DFT results

r2SCAN with HSE06 band edges run on LaZn5 on ZnO(10-10) (remark: this method failed its lab check) finished: E_c − E_F at the interface = -0.23 eV, E_F − E_v at the interface = 2.73 eV
r2SCAN+rVV10 run on In2TaF8 (P-1) finished: net magnetization = 0.0 μ_B/atom